First-principles data

FeNiP (space group No. 129)
functional: r²SCAN
mean Bader charge (Fe): 0.38 e
mean Bader charge (Ni): 0.29 e
mean Bader charge (P): -0.66 e